Simulation summary

Crystal & Symmetry & Functional & Result \\
\hline
rhodium fluoride (RhF3) & Pnma & r²SCAN & shear modulus 33.8 GPa; Young's modulus 86.7 GPa; Poisson's ratio 0.28; density 5.49 g cm⁻³; bulk modulus of elasticity 65.3 GPa; universal elastic anisotropy (AU) 6.0 \\
calcium lanthanum scandium selenide (CaLa2ScSe4) & P2/m & r²SCAN+rVV10 & shear modulus 38.2 GPa; Young's modulus 97.4 GPa; Poisson's ratio 0.27; density 5.57 g cm⁻³; bulk modulus of elasticity 71.8 GPa; universal elastic anisotropy (AU) 2.0 \\
Cd5P2I4 & P31m & r²SCAN+rVV10 & shear modulus 10 GPa; Young's modulus 26 GPa \\
LaSc4Zn5 & P4/mmm & r²SCAN & shear modulus 40.4 GPa; Young's modulus 102 GPa; Poisson's ratio 0.27; density 5.40 g cm⁻³; bulk modulus of elasticity 73.0 GPa; universal elastic anisotropy (AU) 1.5 \\
CaMg11Pd intermetallic & C2/m & r²SCAN & shear modulus 20.4 GPa; Young's modulus 52.7 GPa; Poisson's ratio 0.29; density 2.32 g cm⁻³; bulk modulus of elasticity 42.2 GPa; universal elastic anisotropy (AU) 0.73 \\
V4SiSb2 & I4/mcm & r²SCAN & shear modulus 78.0 GPa; Young's modulus 181 GPa; Poisson's ratio 0.16; density 6.66 g cm⁻³; bulk modulus of elasticity 88.1 GPa; universal elastic anisotropy (AU) 0.09 \\
Gd2Co7-type Ni7Y2 & - & r²SCAN & shear modulus 64.2 GPa; Young's modulus 169 GPa; Poisson's ratio 0.31; density 7.86 g cm⁻³; bulk modulus of elasticity 150 GPa; universal elastic anisotropy (AU) 0.17 \\
beryllium indium oxide (BeIn2O4) & Pnma & r²SCAN & shear modulus 64 GPa; Young's modulus 170 GPa \\
Mn(OH)Cl & Pnma & r²SCAN+U+rVV10 & shear modulus 16.3 GPa; Young's modulus 43.1 GPa; Poisson's ratio 0.32; density 3.17 g cm⁻³; bulk modulus of elasticity 37.8 GPa; universal elastic anisotropy (AU) 1.3 \\
MgCuAuAl & F-43m & r²SCAN & shear modulus 36.1 GPa; Young's modulus 97.7 GPa; Poisson's ratio 0.36; density 8.49 g cm⁻³; bulk modulus of elasticity 113 GPa; universal elastic anisotropy (AU) 4.7 \\
Zr2NbTe6 & C2/m & r²SCAN+rVV10 & shear modulus 15.0 GPa; Young's modulus 38.2 GPa; Poisson's ratio 0.27; density 6.33 g cm⁻³; bulk modulus of elasticity 26.1 GPa; universal elastic anisotropy (AU) 3.2 \\
strontium silver cobalt fluoride (SrAg2CoF8) & P1 & r²SCAN+U & shear modulus 18.5 GPa; Young's modulus 50.4 GPa; Poisson's ratio 0.36; density 5.18 g cm⁻³; bulk modulus of elasticity 59.9 GPa; universal elastic anisotropy (AU) 4.6 \\
double perovskite TaAlCa2O6 & - & r²SCAN & shear modulus 113 GPa; Young's modulus 283 GPa; Poisson's ratio 0.25; density 5.76 g cm⁻³; bulk modulus of elasticity 192 GPa; universal elastic anisotropy (AU) 0.07 \\
manganese vanadium selenide (MnV3Se6) & R3 & r²SCAN & shear modulus 39.5 GPa; Young's modulus 102 GPa; Poisson's ratio 0.29; density 5.55 g cm⁻³; bulk modulus of elasticity 79.2 GPa; universal elastic anisotropy (AU) 0.29 \\
TiNb14Al intermetallic & P4/mmm & r²SCAN & shear modulus 31.5 GPa; Young's modulus 89.0 GPa; Poisson's ratio 0.41; density 8.00 g cm⁻³; bulk modulus of elasticity 166 GPa; universal elastic anisotropy (AU) 1.1 \\
Sc5Pd4Au & P4/mmm & r²SCAN & shear modulus 39.0 GPa; Young's modulus 106 GPa; Poisson's ratio 0.35; density 7.74 g cm⁻³; bulk modulus of elasticity 121 GPa; universal elastic anisotropy (AU) 0.09 \\
TiNbFe4 intermetallic & P-3m1 & r²SCAN & shear modulus 90 GPa; Young's modulus 227 GPa \\
lanthanum nickel oxide (LaNi2O4) & C2/c & r²SCAN+U & shear modulus 56.3 GPa; Young's modulus 150 GPa; Poisson's ratio 0.33; density 6.33 g cm⁻³; bulk modulus of elasticity 141 GPa; universal elastic anisotropy (AU) 0.90 \\
Hf2Mn3Ga & R-3m & r²SCAN & shear modulus 85.7 GPa; Young's modulus 200 GPa; Poisson's ratio 0.17; density 10.1 g cm⁻³; bulk modulus of elasticity 100 GPa; universal elastic anisotropy (AU) 0.06 \\
MgPdZn3 intermetallic & P2_1/m & r²SCAN & shear modulus 36.0 GPa; Young's modulus 94.6 GPa; Poisson's ratio 0.31; density 6.90 g cm⁻³; bulk modulus of elasticity 85.0 GPa; universal elastic anisotropy (AU) 0.72 \\
MnCu3Se2S2 & Cmm2 & r²SCAN & shear modulus 21.6 GPa; Young's modulus 54.9 GPa; Poisson's ratio 0.27; density 4.66 g cm⁻³; bulk modulus of elasticity 40.3 GPa; universal elastic anisotropy (AU) 0.20 \\
Ba2InSn2 & C2/m & r²SCAN & shear modulus 19.3 GPa; Young's modulus 48.1 GPa; Poisson's ratio 0.25; density 5.78 g cm⁻³; bulk modulus of elasticity 31.2 GPa; universal elastic anisotropy (AU) 0.35 \\
Ag2GeTe2S & Cmc2_1 & r²SCAN+rVV10 & shear modulus 12.7 GPa; Young's modulus 35.2 GPa; Poisson's ratio 0.38; density 5.82 g cm⁻³; bulk modulus of elasticity 48.6 GPa; universal elastic anisotropy (AU) 0.40 \\
NaGaC2N4 & Pnma & r²SCAN+rVV10 & shear modulus 23 GPa; Young's modulus 59 GPa \\